Computed values

Formula & Symmetry & System & Functional & Result \\
\hline
TiClI$_{2}$ & #40 & - & HSE06 & density of states within about 0.4 eV of the Fermi level 0.031 states/eV per atom; spin polarisation near the Fermi level 98.59 %; largest spin moment on one atom 0.896 μB \\
IrGe$_{4}$ & #152 & -4.5% (0001) biaxial strain & PBEsol & density of states within about 0.4 eV of the Fermi level 0.257 states/eV per atom; energy relative to the unstrained cell 55.61 meV/atom; mean in-plane stress, positive in tension -11.98 GPa \\
Fe$_{4}$Pt$_{5}$Pd & #123 & - & WC & density of states within about 0.4 eV of the Fermi level 0.904 states/eV per atom; spin polarisation near the Fermi level -22.46 %; largest spin moment on one atom 2.986 μB \\
WC-type NbN & - & - & HSE06 & density of states within about 0.4 eV of the Fermi level 0.051 states/eV per atom \\
Ca$_{2}$Ir$_{3}$ZnGa$_{4}$ & #115 & point defect $\mathrm{Cd_{Ga}}$ (site 2 of 3), substituted fraction x = 1/16 & PBEsol & density of states within about 0.4 eV of the Fermi level 0.446 states/eV per atom \\
ZrTi$_{3}$B$_{2}$ & #1 & P1-type order, 41% pairs of dissimilar atoms & PBEsol & density of states within about 0.4 eV of the Fermi level 0.799 states/eV per atom; energy relative to the Cm order -4.050 meV/atom \\
Hf4TaNbC6 & C2/m & - & HSE06 & density of states within about 0.4 eV of the Fermi level 0.193 states/eV per atom \\
Ti2PtAl3 & P63/mmc & - & HSE06 & density of states within about 0.4 eV of the Fermi level 0.326 states/eV per atom; spin polarisation near the Fermi level -10.60 %; largest spin moment on one atom 1.214 μB \\
LaCu$_{2}$Sb$_{2}$S$_{2}$O$_{4}$ & #139 & point defect $\mathrm{V_{Cu}}^{0}$, 44 atoms/cell & HSEsol & density of states within about 0.4 eV of the Fermi level 0.230 states/eV per atom \\
Mo$_{3}$Al$_{8}$ & #12 & point defect $\mathrm{Re_{Mo}}$ (12-fold site), substituted fraction x = 1/9 & vdW-DF2 & density of states within about 0.4 eV of the Fermi level 0.241 states/eV per atom \\
Ta$_{2}$Nb$_{7}$ & #12 & - & HSE06 & density of states within about 0.4 eV of the Fermi level 1.150 states/eV per atom \\
Mo$_{4}$Cr & #2 & - & HSE06 & density of states within about 0.4 eV of the Fermi level 0.491 states/eV per atom \\